Simulation summary

crystal	functional	mean hole mass [mₑ]
pyrochlore In2Ge2O7	r2SCAN, averaged at 300 K, over all directions	4.03